Calculations on alpha-Sc with revPBE yield a unit cell volume of 50.55 Å³, a number of atoms in the cell of 2 and a volume per atom of 25.28 Å³.

Calculations on VN3S2Cl2 in P-1 with r2SCAN+rVV10 yield a unit cell volume of 300.8 Å³ and a number of atoms in the cell of 16.

With PET-OMat-S (machine-learned potential), we obtain for CrFePt2 in C2/m a unit cell volume of 425.8 Å³ and a number of atoms in the cell of 32.

With DFT-PBEsol, we obtain for SrSc$_2$ZrO$_6$ in No. 121 a unit cell volume (20 atoms) of 245.9 Å³ and a volume per atom of 12.30 Å³.

With DFT-PBEsol, we obtain for NiAs-type ScTe in P63/mmc a unit cell volume of 98.16 Å³ and a number of formula units Z of 2.

Calculations on Ga$_2$AlSb$_3$ in No. 119 with DFT-PBEsol yield a unit cell volume (12 atoms) of 345.9 Å³.

Calculations on NbB$_4$ in No. 71 with AM05 yield a unit cell volume of 89.20 Å³ and a number of atoms in the cell of 10.

With DFT-r2SCAN, we obtain for CsNb$_5$W$_4$Si$_{18}$N$_{36}$ in No. 174 a unit cell volume of 871.0 Å³ and a number of formula units Z of 1.

With r2SCAN+rVV10, we obtain for SrBiO2Cl in Cmcm a unit cell volume (Z = 4) of 391.6 Å³.

With DFT-r2SCAN, we obtain for ordered In$_{0.2}$Al$_{0.8}$P$_{0.5}$Sb$_{0.5}$ in No. 8 a unit cell volume of 1023 Å³ and a number of atoms in the cell of 40.

Calculations on Sc$_{10}$Ge$_3$Bi$_3$ in No. 189 with DFT-r2SCAN yield a unit cell volume of 355.0 Å³, a number of formula units Z of 1 and a volume per atom of 22.19 Å³.

With DFT-PBEsol, we obtain for HgTlN3O6 in R3 a unit cell volume (hexagonal axes, 33 atoms) of 486.5 Å³.

With vdW-DF-cx, we obtain for CaZnSi$_2$ in No. 63 a unit cell volume (Z = 4) of 296.6 Å³.

Calculations on Rb$_3$NaMnCl$_6$ in No. 166 with r2SCAN+U+rVV10 yield a unit cell volume (hexagonal axes) of 1020 Å³ and a number of formula units Z of 3.

With DFT-HSE06, we obtain for ordered KCrTe$_{1.75}$Se$_{0.25}$ in No. 160 a unit cell volume (hexagonal axes) of 1368 Å³ and a number of atoms in the cell of 48.

Calculations on SrLu2O4 in Pnma with DFT-PBEsol yield a unit cell volume of 382.8 Å³ and a number of formula units Z of 4.

Calculations on SnO$_2$ in No. 164 with PBE+D3(BJ) yield a unit cell volume (Z = 1) of 41.02 Å³.

Calculations on ordered InSb$_{0.5}$As$_{0.5}$ in No. 115 with HSEsol yield a unit cell volume of 122.8 Å³, a number of atoms in the cell of 4 and a volume per atom of 30.70 Å³.

Calculations on Nb$_4$FeP in No. 124 with DFT-PBEsol yield a unit cell volume of 184.1 Å³ and a number of formula units Z of 2.

Calculations on CaLaAg$_2$ in No. 225 with PET-OMAD-S (machine-learned potential) yield a unit cell volume of 413.3 Å³ and a number of atoms in the cell of 16.

Calculations on CoB in P63/mmc with DFT (LDA) yield a unit cell volume of 31.14 Å³ and a number of atoms in the cell of 4.

With DFT-r2SCAN, we obtain for CoGa$_3$ in No. 136 a unit cell volume (16 atoms) of 244.5 Å³ and a volume per atom of 15.28 Å³.

Calculations on monoclinic Nb$_6$C$_5$ with DFT-r2SCAN yield a unit cell volume of 268.8 Å³ and a number of atoms in the cell of 22.

Calculations on CuAl$_3$P$_2$Te$_2$ in No. 115 with vdW-DF-cx yield a unit cell volume (Z = 1) of 193.4 Å³ and a volume per atom of 24.18 Å³.